Calculated properties

Ta2PtCu (Pmm2, no. 25)
functional: r2SCAN meta-GGA
Drude plasma energy ħΩ_p: 3.34 eV
root mean square (RMS) electron velocity on the Fermi surface: 3.29 ×10⁵ m/s
product of electrical resistivity ρ and carrier mean free path λ: 16.0 ×10⁻¹⁶ Ω m²
ħω_p,min: 2.51 eV
maximum plasma frequency: 3.88 eV
electrical resistivity times electron mean free path (ρ·λ) for transport along the best axis: 12.2 ×10⁻¹⁶ Ω m²

fluorite-type PtSn2 (Fm-3m, no. 225), +6.75% shear strain between [110] and [001]
functional: BEEF-vdW
density of electronic states g(E) within roughly 0.2 eV on either side of the Fermi level: 0.403 states/eV per atom
mean carrier speed at the Fermi energy: 8.362 10⁵ m/s
strain energy: 8.059 meV/atom
stress in shear: 1.408 GPa

Mg(HSO4)2 (P21/c, no. 14)
functional: r2SCAN meta-GGA
single-crystal elastic constant C44: 27.2 GPa
single-crystal elastic constant C55: 20.0 GPa
single-crystal elastic constant C66: 34.6 GPa
single-crystal elastic constant C15: 4.8 GPa
single-crystal elastic constant C25: 4.7 GPa
single-crystal elastic constant C35: -3.1 GPa

Zr5Si3 (3 0 1) (I4/mcm, no. 140)
functional: r2SCAN meta-GGA
specific surface energy: 1.95 J/m²

Y6Pd13Al4 (Im-3m, no. 229)
functional: r2SCAN meta-GGA
D(EF): 0.35 per eV per atom

Ni4PdAu (F-43m, no. 216)
functional: r2SCAN meta-GGA
imaginary part of the interband dielectric function at 3 eV: 11
imaginary part of the interband dielectric function at 5 eV: 5.3

NaH2PO4·2H2O (P212121, no. 19)
functional: r2SCAN meta-GGA
E above hull: 0.0 meV/atom
E_coh per atom: 4.08 eV atom⁻¹
density: 1.96 g/cm3
observed: density = 1.91 g/cm³ (given as specific gravity)

rhombohedral Ni3C(10-14) deposited on cubic RuAl(100)
functional: r2SCAN+rVV10
W_sep: 4.85 J/m²
shortest interfacial contact distance: 1.97 angstrom
work function difference (Ni3C minus RuAl): 0.26 eV

VNiIr2 (R-3m, no. 166)
functional: r2SCAN meta-GGA
electric field gradient Vzz at Ni: -1.15 ×10²¹ V/m²
magnitude of the Ni quadrupole coupling constant: 4.51 MHz
highest pure quadrupole resonance frequency of nickel: 2.27 MHz

Nb2Mo3Se10 (Cm, no. 8), 2D form, 1 layer
functional: HSEsol
remark: doubtful: this k-mesh is coarse for a metal
E_vac − E_CBM: 5.38 eV

Ba2Ca2Mg15 (R-3m, no. 166)
functional: r2SCAN meta-GGA
real relative permittivity (n² − k²) at 633 nm: -18
imaginary part of the dielectric function at 633 nm: 11

C10H10Cl6CoN2 (P-1, no. 2)
functional: r2SCAN+rVV10
C 2p orbital occupancy per atom: 2.4
occupied C 2p band center relative to the valence band maximum: -6.21 eV
Cl 3p orbital occupancy per atom: 5.4
occupied Cl 3p band center relative to the valence band maximum: -3.02 eV

RhCu2Sn4 (R-3m, no. 166)
functional: r2SCAN meta-GGA
Rh 4d orbital occupancy per atom: 8.5
occupied Rh 4d band centre relative to EF: -2.58 eV
Cu 3d orbital occupancy per atom: 9.7
occupied Cu 3d band centre relative to EF: -3.62 eV
Sn 5s orbital occupancy per atom: 1.5
occupied Sn 5s band centre relative to EF: -7.36 eV

cubic perovskite CsSrCl3, conduction electrons
functional: HSE06 with spin–orbit coupling
peak relaxation-time-normalized power factor at 300 K: 2.7 ×10¹⁰ W/(m K² s)
peak relaxation-time-normalized power factor at 600 K: 7.4 ×10¹⁰ W/(m K² s)
peak relaxation-time-normalized power factor at 900 K: 13 ×10¹⁰ W/(m K² s)

YInSe3 (R3m, no. 160)
functional: r2SCAN+rVV10 and r2SCAN
αe: 0.661
electron-polaron binding energy Eb: 16 meV
m*_pol (electron): 0.22 m_e
dimensionless Fröhlich hole–phonon coupling constant: 1.40
binding energy E_pol of a hole polaron: 34 meV
polaron effective mass mp* (holes): 1.4 m_e

(NH4)2Cu(PO3F)2·2H2O (C2/m, no. 12)
functional: r2SCAN+rVV10
E(VB) − E(VB−1) in the spin channel of the valence-band maximum: 0.66 eV